Calculated properties

Crystal; Symmetry; Method; Result
Ca3H2CO4; C2, monoclinic; DFT (r2SCAN); "unit cell volume (Z = 2) 216.2 Å³; volume per atom 10.81 Å³"
AlB2-type ZrB2; -; DFT (LDA); unit cell volume (Z = 1) 29.70 Å³
FePd3; R-3m, rhombohedral; DFT (r2SCAN); "unit cell volume (hexagonal axes, Z = 3) 172.7 Å³; volume per atom 14.39 Å³"
V2PdNi; Cmmm, orthorhombic; DFT-PBEsol; "unit cell volume 100.3 Å³; number of atoms in the cell 8"